NdMg2Ag (space group Fm-3m); r2SCAN (remark: metallic, and in good metals electrons carry most of the heat); bulk/shear modulus ratio 2.43; longitudinal sound velocity v$_L$ 3.74 km/s; transverse speed of sound 1.93 km/s; Debye sound velocity v$_D$ 2.16 km/s; Debye temperature (Θ$_D$) 227 K; lower limit of lattice thermal conductivity 0.53 W m-1 K-1
Cu3Ir (space group I4/mmm); HSE06; mean atomic volume 13 Å3/atom
monoclinic InAl$_2$Sb$_3$ (space group Cc, #9), p-type carriers; HSE06 with spin–orbit coupling; max. power factor/τ (Seebeck magnitude ≥ 100 μV/K, T = 600 K) 14 ×10¹⁰ W/(m K² s)
tetragonal TiNi$_3$Zn$_2$ (space group P4/mmm, #123); r2SCAN; plasma frequency ω$_p$ 4.38 eV; rms band velocity at the Fermi level 4.40 ×10⁵ m/s; resistivity–mean free path product (ρλ) 12.3 ×10⁻¹⁶ Ω m²; minimum plasma frequency 4.18 eV; ħω_p (max) 4.76 eV; product of bulk resistivity and mean free path (ρ$_{0λ}$) along the optimal axis 12.0 ×10⁻¹⁶ Ω m²
monoclinic Ca$_3$Pt$_3$Ge (space group C2/m, #12); r2SCAN; 400–700 nm absorption cross section per volume of a sphere in water in the small-particle limit 21 μm²/μm³; 700–1350 nm absorption cross section per volume of a sphere in water in the small-particle limit 6.7 μm²/μm³
Ni6AuZn2 (space group C2/m); r2SCAN; elastic constant C$_{46}$ -7.5 GPa
monoclinic HgZnS$_2$ (space group Cm, #8), $\mathrm{Al_{Zn}}$ center, site 2a at 0.49 0 0.48, in the growth that favours it most; r2SCAN with HSE06 band edges; formation energy with the Fermi level at midgap -0.29 eV
orthorhombic Cs$_2$CuF$_4$ (space group Cmce, #64), at 300 K; r2SCAN; lattice thermal conductivity along the a axis 1.0 W m-1 K-1; lattice thermal conductivity along the b axis 1.4 W m-1 K-1; κ$_L$,c 1.4 W m-1 K-1